When TaFe2Al5 in I4/mmm is calculated with DFT (r2SCAN), the maximum integrated spin magnetization within an atomic sphere is 2.12 μB.
When GdIrSi3 in I4mm is calculated with DFT (r2SCAN), the maximum integrated spin magnetization within an atomic sphere is 7.04 μB.
We ran r2SCAN+U on Na2MnF4 in Pbam and found that its maximum integrated spin magnetization within an atomic sphere is 4.23 μB, its splitting between spin-up and spin-down bands averaged over the top 1 eV of filled states is 0.001 eV, its avg. spin splitting (CBM to CBM + 1 eV) is 0.012 eV and its energy of the lowest competing magnetic order relative to the lowest altermagnetic order is 0.1 meV per magnetic atom.
We ran r2SCAN+rVV10 on K2Cu2NpSe4 in C2/m and found that its maximum integrated spin magnetization within an atomic sphere is 3.12 μB.